Simulation summary

| Formula | Space group | Method | Result |
|---|---|---|---|
| cubic Cs2ScAgF6 | Fm-3m, #225 | PBEsol | volume of the conventional unit cell (40 atoms) 710.1 Å³ |
| rhombohedral La6WO12 | R-3, #148 | r2SCAN+rVV10 | volume of the conventional unit cell (hexagonal axes) 904.6 Å³; number of atoms in the cell 57; volume per atom 15.87 Å³ |
| orthorhombic ThGeTe | Pnma, #62 | r2SCAN+rVV10 | volume of the conventional unit cell 327.7 Å³; number of formula units Z 4; volume per atom 27.31 Å³ |
| ZrMoNi2Si4 | P4mm | PBEsol | volume of the conventional unit cell 110.3 Å³; number of atoms in the cell 8 |